Calculated properties

* AlInGa2O6 (R3): SevenNet-0+D3(BJ) (machine-learned potential) unit cell volume (hexagonal axes) 306.4 Å³, number of formula units Z 3